Simulation summary

formula & symmetry & method & theoretical band-gap energy [eV] \\
\hline
ordered Zn$_{0.4}$Cd$_{0.6}$S$_{0.2}$Se$_{0.8}$ & Imm2 & hybrid DFT (HSE06) & 1.95 \\